We ran DFT-r2SCAN on AlRhO₃ in P6₃/mmc, hexagonal (temperature: 300, grain: 20) and found that its four-phonon contribution to the total scattering rate of heat-carrying phonons at 300 K (BTE, r2SCAN) is 2 % and its phonon mean-free-path at a normalised accumulated thermal conductivity of 0.5 at 300 K (Peierls–Boltzmann equation, r²SCAN) is 118.4 nm. When LiSb in P21/c is calculated with DFT-PBE, the net spin moment is 0.0 μ_B/atom.